DFT results

When the 2D heterostructure BiTeI/GaSe is calculated with HSE06 with r2SCAN's spin-orbit shift, the calculated lower sheet's gap is 2.98 eV and the calculated upper sheet's gap is 1.17 eV.
We ran HSE06 with r2SCAN's spin-orbit shift on the 2D heterostructure MgCl2/SnSe and found that its calculated lower sheet's gap is 1.51 eV and its calculated upper sheet's gap is 7.44 eV.
When the 2D heterostructure WSi2N4/Mo0.25W0.75S2 is calculated with HSE06 with r2SCAN's spin-orbit shift, the calculated lower sheet's gap is 2.05 eV and the calculated upper sheet's gap is 2.73 eV.
When the 2D heterostructure GeBi2Te4/HfNCl is calculated with HSE06 with r2SCAN's spin-orbit shift, the calculated lower sheet's gap is 3.37 eV.
We ran HSE06 with r2SCAN's spin-orbit shift on the 2D heterostructure phosphorene/MoSeTe and found that its calculated lower sheet's gap is 1.592 eV and its calculated upper sheet's gap is 1.554 eV.
When GaSe on MoTeS is calculated with HSE06 with r2SCAN's spin-orbit shift, the calculated lower sheet's gap is 1.490 eV and the calculated upper sheet's gap is 2.983 eV.
We ran HSE06 with r2SCAN's spin-orbit shift on CdPSe3 on BiClTe and found that its calculated lower sheet's gap is 1.54 eV and its calculated upper sheet's gap is 2.37 eV.
We ran HSE06 with r2SCAN's spin-orbit shift on the 2D heterostructure GaS/SbI3 and found that its calculated lower sheet's gap is 2.42 eV and its calculated upper sheet's gap is 3.30 eV.